crystal & space group & method & result \\
\hline
cubic MoW7 & Im-3m, cubic & r²SCAN & Im ε_inter at ħω = 0.5 eV 18; Im ε_inter at ħω = 0.75 eV 28; Im ε_inter at ħω = 1 eV 19; Im ε_inter at ħω = 1.25 eV 17; Im ε_inter at ħω = 1.5 eV 19; Im ε_inter at ħω = 2 eV 26 \\
rhombohedral AgIr3Sc4 & R-3m, rhombohedral & r²SCAN & Im ε_inter at ħω = 0.5 eV 61; Im ε_inter at ħω = 0.75 eV 33; Im ε_inter at ħω = 1 eV 57; Im ε_inter at ħω = 1.25 eV 36; Im ε_inter at ħω = 1.5 eV 23; Im ε_inter at ħω = 2 eV 13 \\
Cu8Ga2Al & C2/m & r²SCAN & Im ε_inter at ħω = 3 eV 11; Im ε_inter at ħω = 5 eV 7.3 \\
tetragonal HfY2Si2 & P4/mbm, tetragonal & r²SCAN & Im ε_inter at ħω = 0.5 eV 31; Im ε_inter at ħω = 0.75 eV 23; Im ε_inter at ħω = 1 eV 21; Im ε_inter at ħω = 1.25 eV 17; Im ε_inter at ħω = 1.5 eV 16; Im ε_inter at ħω = 2 eV 14 \\